Calculated properties

PtRhTe2 (Amm2) was studied in r2SCAN, where its unscreened free-carrier plasma energy ħω_p equals 4.23 eV, its lowest principal unscreened plasma frequency equals 3.35 eV, its energy of the lowest plasmon mode equals 18.41 eV, its solar absorptance at zero transmittance equals 43 %, its visible light transmittance of a 10 nm film equals 27 % and its width of the hyperbolic frequency range equals 0.00 eV.
VW2 (No. 69) was studied in r2SCAN, where its unscreened free-carrier plasma energy ħω_p equals 6.81 eV, its lowest principal unscreened plasma frequency equals 6.59 eV, its energy of the lowest plasmon mode equals 10.71 eV, its −Re(ε)/Im(ε) at a wavelength of 633 nm equals 0.08, its solar absorptance at zero transmittance equals 37 % and its visible light transmittance of a 10 nm film equals 19 %.
Within r2SCAN, KV2TeO8 (No. 12) is found to have an unscreened free-carrier plasma energy ħω_p of 1.41 eV, a lowest principal unscreened plasma frequency of 0.19 eV, an energy of the lowest plasmon mode of 1.05 eV, a threshold photon energy ħω_ib for interband absorption of 1.34 eV, a width of the transparent region above the plasmon frequency of 0.30 eV and a solar absorptance at zero transmittance of 82 %.
MgZrAu2 (No. 123) was studied in r2SCAN, where its unscreened free-carrier plasma energy ħω_p equals 6.33 eV, its lowest principal unscreened plasma frequency equals 5.42 eV, its energy of the lowest plasmon mode equals 11.26 eV, its −Re(ε)/Im(ε) at a wavelength of 633 nm equals 0.40, its solar absorptance at zero transmittance equals 35 % and its visible light transmittance of a 10 nm film equals 34 %.